{"formula": "AgCu2", "sg": "Cmcm, #63", "xc": "MACE-MPA-0 (machine-learned potential)", "conventional cell volume (Z = 4) [Å³]": 169.2}
{"formula": "MgAgCu2", "sg": "P4/mmm, #123", "xc": "SCAN", "conventional cell volume (Z = 1) [Å³]": 56.52}
{"formula": "Pb3CdSn2Te6", "sg": "Amm2, #38", "xc": "hybrid DFT (HSE06)", "conventional cell volume [Å³]": 788.0, "number of formula units Z": 2}
{"formula": "Ti4InGaN2", "sg": "P-6m2, #187", "xc": "DFT (r2SCAN)", "conventional cell volume (8 atoms) [Å³]": 108.7}
{"formula": "Co4GaGe3", "sg": "R3, #146", "xc": "DFT (r2SCAN)", "conventional cell volume (hexagonal axes) [Å³]": 293.8, "number of atoms in the cell": 24, "volume per atom [Å³]": 12.24}
{"formula": "Ge4S5TeSe2", "sg": "Cm, #8", "xc": "DFT (PBEsol)", "conventional cell volume [Å³]": 500.2, "number of formula units Z": 2, "volume per atom [Å³]": 20.84}
{"formula": "CaMgHg2Al2", "sg": "C2/m", "xc": "DFT (PBEsol)", "conventional cell volume [Å³]": 255.8, "number of atoms in the cell": 12}
{"formula": "Ru2Pt4CoCu", "sg": "C222, #21", "xc": "MACE-MPA-0 (machine-learned potential)", "conventional cell volume [Å³]": 228.0, "number of atoms in the cell": 16}
{"formula": "VZrC2", "sg": "P4/mmm, #123", "xc": "DFT (r2SCAN)", "conventional cell volume (4 atoms) [Å³]": 44.48, "volume per atom [Å³]": 11.12}
{"formula": "Rb3Cu2Sn2Cl13", "sg": "Pmm2, #25", "xc": "r2SCAN+rVV10", "conventional cell volume [Å³]": 520.6, "number of formula units Z": 1}
{"formula": "LiCuGa", "sg": "P63/mmc", "xc": "DFT (r2SCAN)", "conventional cell volume (6 atoms) [Å³]": 81.12, "volume per atom [Å³]": 13.52}
{"formula": "Lu3ScGe4", "sg": "Cm, #8", "xc": "DFT (r2SCAN)", "conventional cell volume (Z = 2) [Å³]": 328.0, "volume per atom [Å³]": 20.50}
{"formula": "K3LuCl6", "sg": "P2_1/c, #14", "xc": "DFT (PBE)", "conventional cell volume [Å³]": 614.4, "number of formula units Z": 2}
{"formula": "In2NAs", "sg": "P3m1, #156", "xc": "DFT (PBEsol)", "conventional cell volume [Å³]": 85.08, "number of formula units Z": 1, "volume per atom [Å³]": 21.27}
{"formula": "AgAlTe2", "sg": "R-3m, #166", "xc": "DFT (PBEsol)", "conventional cell volume (hexagonal axes, 12 atoms) [Å³]": 350.4}
{"formula": "MnFePd6", "sg": "P4/mmm, #123", "xc": "DFT (PBEsol)", "conventional cell volume (8 atoms) [Å³]": 113.4, "volume per atom [Å³]": 14.18}
{"formula": "ZrPdCu4", "sg": "F-43m, #216", "xc": "hybrid DFT (HSE06)", "conventional cell volume (Z = 4) [Å³]": 329.2}
{"formula": "Li2Zn", "sg": "P6/mmm", "xc": "PET-OMat-S (machine-learned potential)", "conventional cell volume [Å³]": 45.74, "number of formula units Z": 1}
{"formula": "LiMgPd2Sb2", "sg": "I-42d, #122", "xc": "DFT (r2SCAN)", "conventional cell volume (Z = 4) [Å³]": 484.8}
{"formula": "W3B2", "sg": "P4/mbm, #127", "xc": "PET-OMat-S (machine-learned potential)", "conventional cell volume (10 atoms) [Å³]": 116.5, "volume per atom [Å³]": 11.65}
{"formula": "Ti2Ta2SeS", "sg": "Imma, #74", "xc": "r2SCAN+D3(BJ)-ATM", "conventional cell volume [Å³]": 425.8, "number of formula units Z": 4}
{"formula": "Mg3NBi", "sg": "Pm-3m", "xc": "TM", "conventional cell volume (5 atoms) [Å³]": 83.99}
{"formula": "NaBiV2O6", "sg": "P4mm, #99", "xc": "DFT (r2SCAN)", "conventional cell volume (10 atoms) [Å³]": 113.5, "volume per atom [Å³]": 11.35}
{"formula": "Li2HfO3", "sg": "C2/c, #15", "xc": "DFT (r2SCAN)", "conventional cell volume (24 atoms) [Å³]": 238.6}
{"formula": "Ti3Mg2", "sg": "R-3m", "xc": "EAM (force field)", "conventional cell volume (hexagonal axes, Z = 3) [Å³]": 290.8}
{"formula": "TiWAl6", "sg": "C2/m, #12", "xc": "DFT (PBEsol)", "conventional cell volume (16 atoms) [Å³]": 241.3, "volume per atom [Å³]": 15.08}
{"formula": "Mg3SnGe2Si2N8", "sg": "P1, #1", "xc": "PET-OMat-S (machine-learned potential)", "conventional cell volume [Å³]": 194.6, "number of formula units Z": 1, "volume per atom [Å³]": 12.16}
{"formula": "orthorhombic Ni2Si", "xc": "r2SCAN+D4", "conventional cell volume [Å³]": 126.5, "number of atoms in the cell": 12, "volume per atom [Å³]": 10.54}
{"formula": "Ta2NiPd3Au2", "sg": "C222, #21", "xc": "EAM (force field)", "remark": "doubtful: it relaxed to a cell whose proportions differ from the given one's by over 8%", "conventional cell volume (16 atoms) [Å³]": 258.6, "volume per atom [Å³]": 16.16}
{"formula": "Mg3LaSc2", "sg": "P4/mmm", "xc": "DFT (PBEsol)", "conventional cell volume [Å³]": 149.2, "number of formula units Z": 1}
{"formula": "AlB2-type NbB2", "sg": "P6/mmm", "xc": "AM05", "conventional cell volume [Å³]": 27.18, "number of atoms in the cell": 3, "volume per atom [Å³]": 9.060}
{"formula": "ordered GaTe0.5Se0.5", "sg": "P6_3mc, #186", "xc": "r2SCAN+D3(BJ)", "conventional cell volume (8 atoms) [Å³]": 219.5}